Simulation summary

SrIr2B2 [Fddd] by DFT-r2SCAN → distance to the convex hull 0.0 meV atom⁻¹, cohesive energy E_c 6.41 eV per atom, density of states at the Fermi level 0.17 per eV per atom, bare Sommerfeld coefficient 1.95 mJ/(mol K²), ρ 10.72 g/cm3, formation energy with SOC -0.709 eV per atom
CaPt2Al9 [I41/amd] by DFT-r2SCAN → distance to the convex hull 90 meV atom⁻¹, cohesive energy E_c 4.35 eV per atom, density of states at the Fermi level 0.30 per eV per atom, bare Sommerfeld coefficient 8.6 mJ/(mol K²), ρ 5.51 g/cm3, formation energy with SOC -0.534 eV per atom
MgZrP2 [R-3m] by DFT-r2SCAN → distance to the convex hull 55 meV atom⁻¹, cohesive energy E_c 4.62 eV per atom, density of states at the Fermi level 0.15 per eV per atom, bare Sommerfeld coefficient 1.40 mJ/(mol K²), ρ 3.87 g/cm3
Sr6Au2P [Pnnm] by DFT-r2SCAN → distance to the convex hull 60 meV atom⁻¹, cohesive energy E_c 3.02 eV per atom, density of states at the Fermi level 0.60 per eV per atom, bare Sommerfeld coefficient 12.78 mJ/(mol K²), ρ 4.24 g/cm3, formation energy with SOC -0.690 eV per atom
Ca3Au3Ge [C2/m] by DFT-r2SCAN → distance to the convex hull 59 meV atom⁻¹, cohesive energy E_c 3.68 eV per atom, density of states at the Fermi level 0.42 per eV per atom, bare Sommerfeld coefficient 7.00 mJ/(mol K²), ρ 7.79 g/cm3, formation energy with SOC -0.776 eV per atom
Sr6Mg7 [R-3m] by DFT-r2SCAN → distance to the convex hull 57 meV atom⁻¹, cohesive energy E_c 1.78 eV per atom, density of states at the Fermi level 0.84 per eV per atom, bare Sommerfeld coefficient 25.7 mJ/(mol K²), ρ 2.48 g/cm3
Hf3Zn11 [Immm] by DFT-r2SCAN → distance to the convex hull 14 meV atom⁻¹, cohesive energy E_c 2.73 eV per atom, density of states at the Fermi level 0.41 per eV per atom, bare Sommerfeld coefficient 13.4 mJ/(mol K²), ρ 9.61 g/cm3, formation energy with SOC -0.207 eV per atom
ScHf3Rh12 [P4/mmm] by DFT-r2SCAN → distance to the convex hull 2 meV atom⁻¹, cohesive energy E_c 6.27 eV per atom, density of states at the Fermi level 0.86 per eV per atom, bare Sommerfeld coefficient 32.5 mJ/(mol K²), ρ 12.59 g/cm3, formation energy with SOC -0.742 eV per atom
CrCoRuGa [F-43m] by DFT-r2SCAN → distance to the convex hull 36 meV atom⁻¹, cohesive energy E_c 4.48 eV per atom, density of states at the Fermi level 0.08 per eV per atom, bare Sommerfeld coefficient 0.72 mJ/(mol K²), ρ 9.31 g/cm3
LaCeAg2Sb4 [P4mm] by r²SCAN+rVV10 → distance to the convex hull 0.0 meV atom⁻¹, cohesive energy E_c 4.09 eV per atom, density of states at the Fermi level 0.37 per eV per atom, bare Sommerfeld coefficient 7.04 mJ/(mol K²), ρ 7.88 g/cm3, formation energy with SOC -0.826 eV per atom
Fe2Co5Ir [I4/mmm] by DFT-r2SCAN → distance to the convex hull 22 meV atom⁻¹, cohesive energy E_c 5.10 eV per atom, density of states at the Fermi level 0.64 per eV per atom, bare Sommerfeld coefficient 12.08 mJ/(mol K²), ρ 10.63 g/cm3, formation energy with SOC -0.091 eV per atom
Y6Al2CN [Fm-3m] by DFT-r2SCAN → distance to the convex hull 0.0 meV atom⁻¹, cohesive energy E_c 5.24 eV per atom, density of states at the Fermi level 0.28 per eV per atom, bare Sommerfeld coefficient 6.7 mJ/(mol K²), ρ 4.53 g/cm3
Ti2Ga2Al [Cmc21] by DFT-r2SCAN → distance to the convex hull 41 meV atom⁻¹, cohesive energy E_c 4.19 eV per atom, density of states at the Fermi level 0.55 per eV per atom, bare Sommerfeld coefficient 6.45 mJ/(mol K²), ρ 5.51 g/cm3
CsMn5Se8 [C2/m] by DFT-r2SCAN → distance to the convex hull 19 meV atom⁻¹, cohesive energy E_c 3.52 eV per atom, density of states at the Fermi level 0.48 per eV per atom, bare Sommerfeld coefficient 15.7 mJ/(mol K²), ρ 5.33 g/cm3
CaNi5Si3 [Cmcm] by DFT-r2SCAN → distance to the convex hull 0.0 meV atom⁻¹, cohesive energy E_c 4.97 eV per atom, density of states at the Fermi level 0.43 per eV per atom, bare Sommerfeld coefficient 9.09 mJ/(mol K²), ρ 5.67 g/cm3
LaScGa3 [Cmcm] by DFT-r2SCAN → distance to the convex hull 39 meV atom⁻¹, cohesive energy E_c 4.02 eV per atom, density of states at the Fermi level 0.39 per eV per atom, bare Sommerfeld coefficient 4.55 mJ/(mol K²), ρ 5.82 g/cm3
MgTi2NiPt2Zn2 [P-4m2] by DFT-r2SCAN → distance to the convex hull 89 meV atom⁻¹, cohesive energy E_c 4.35 eV per atom, density of states at the Fermi level 0.28 per eV per atom, bare Sommerfeld coefficient 5.20 mJ/(mol K²), ρ 10 g/cm3, formation energy with SOC -0.591 eV per atom
RhGa5 [Cmcm] by DFT-r2SCAN → distance to the convex hull 40 meV atom⁻¹, cohesive energy E_c 3.55 eV per atom, density of states at the Fermi level 0.36 per eV per atom, bare Sommerfeld coefficient 5.04 mJ/(mol K²), ρ 7.29 g/cm3
Ta3Mo5 [Im-3m] by DFT-r2SCAN → distance to the convex hull 27 meV atom⁻¹, cohesive energy E_c 6.67 eV per atom, density of states at the Fermi level 0.47 per eV per atom, bare Sommerfeld coefficient 8.88 mJ/(mol K²), ρ 12.98 g/cm3, formation energy with SOC -0.173 eV per atom
TiCuZn2 [P4/mmm] by DFT-r2SCAN → distance to the convex hull 35 meV atom⁻¹, cohesive energy E_c 3.07 eV per atom, density of states at the Fermi level 0.38 per eV per atom, bare Sommerfeld coefficient 3.60 mJ/(mol K²), ρ 7.23 g/cm3
Ni4GaGe3 [Cm] by DFT-r2SCAN → distance to the convex hull 26 meV atom⁻¹, cohesive energy E_c 4.41 eV per atom, density of states at the Fermi level 0.44 per eV per atom, bare Sommerfeld coefficient 8.32 mJ/(mol K²), ρ 8.21 g/cm3
CsPuVS4 [P21/m] by r²SCAN+rVV10 → distance to the convex hull 57 meV atom⁻¹, cohesive energy E_c 4.68 eV per atom, density of states at the Fermi level 0.32 per eV per atom, bare Sommerfeld coefficient 5.25 mJ/(mol K²), ρ 4.88 g/cm3, formation energy with SOC -1.565 eV per atom
Zr3Cr2Mn7 [R-3m] by DFT-r2SCAN → distance to the convex hull 101 meV atom⁻¹, cohesive energy E_c 3.91 eV per atom, density of states at the Fermi level 0.73 per eV per atom, bare Sommerfeld coefficient 20.5 mJ/(mol K²), ρ 6.56 g/cm3
Mo6PtGa [Pm-3] by DFT-r2SCAN → distance to the convex hull 26 meV atom⁻¹, cohesive energy E_c 5.44 eV per atom, density of states at the Fermi level 0.59 per eV per atom, bare Sommerfeld coefficient 11.04 mJ/(mol K²), ρ 11.41 g/cm3, formation energy with SOC -0.156 eV per atom
YbNiAl [P-62m] by DFT-r2SCAN → distance to the convex hull 33 meV atom⁻¹, cohesive energy E_c 3.90 eV per atom, density of states at the Fermi level 1.10 per eV per atom, bare Sommerfeld coefficient 7.80 mJ/(mol K²), ρ 8.18 g/cm3, formation energy with SOC -0.515 eV per atom
LaYSc2 [Amm2] by DFT-r2SCAN → distance to the convex hull 71 meV atom⁻¹, cohesive energy E_c 3.96 eV per atom, density of states at the Fermi level 1.01 per eV per atom, bare Sommerfeld coefficient 9.48 mJ/(mol K²), ρ 4.32 g/cm3
Mn3Rh4Ga [I4/mmm] by DFT-r2SCAN → distance to the convex hull 2 meV atom⁻¹, cohesive energy E_c 4.83 eV per atom, density of states at the Fermi level 0.63 per eV per atom, bare Sommerfeld coefficient 11.84 mJ/(mol K²), ρ 9.69 g/cm3
FeInUSe3 [Cmcm] by r²SCAN+rVV10 → distance to the convex hull 119 meV atom⁻¹, cohesive energy E_c 4.48 eV per atom, density of states at the Fermi level 0.48 per eV per atom, bare Sommerfeld coefficient 6.84 mJ/(mol K²), ρ 6.97 g/cm3, formation energy with SOC -0.860 eV per atom
Mg2Ga6Ge [Immm] by DFT-r2SCAN → distance to the convex hull 161 meV atom⁻¹, cohesive energy E_c 2.66 eV per atom, density of states at the Fermi level 0.33 per eV per atom, bare Sommerfeld coefficient 6.93 mJ/(mol K²), ρ 5.44 g/cm3
ZnGa3As4 [I-42m] by DFT-r2SCAN → distance to the convex hull 51 meV atom⁻¹, cohesive energy E_c 3.03 eV per atom, density of states at the Fermi level 0.30 per eV per atom, bare Sommerfeld coefficient 5.60 mJ/(mol K²), ρ 5.28 g/cm3
Rh2GeP [P21/c] by DFT-r2SCAN → distance to the convex hull 0.0 meV atom⁻¹, cohesive energy E_c 5.25 eV per atom, density of states at the Fermi level 0.15 per eV per atom, bare Sommerfeld coefficient 1.40 mJ/(mol K²), ρ 8.90 g/cm3
TiPd6Au2 [Fmmm] by DFT-r2SCAN → distance to the convex hull 11 meV atom⁻¹, cohesive energy E_c 4.37 eV per atom, density of states at the Fermi level 0.43 per eV per atom, bare Sommerfeld coefficient 9.18 mJ/(mol K²), ρ 12.93 g/cm3, formation energy with SOC -0.366 eV per atom